{"formula": "Na5Li4Ti5O14", "sg": "P1", "xc": "r2SCAN+U", "μ0M [T]": 0.041}
{"formula": "LaAl3AmO7", "sg": "P21", "xc": "r²SCAN", "μ0M [T]": 0.50}
{"formula": "RbCuUSe4", "sg": "P21/m", "xc": "r2SCAN+rVV10", "μ0M [T]": 0.096, "spin polarization at the Fermi level [%]": 52}
{"formula": "YFeIrO6", "sg": "P-31c", "xc": "r2SCAN+U", "μ0M [T]": 0.22}
{"formula": "Y5Sc5Si6", "sg": "Amm2", "xc": "r²SCAN", "μ0M [T]": 0.019, "spin polarization at the Fermi level [%]": 2}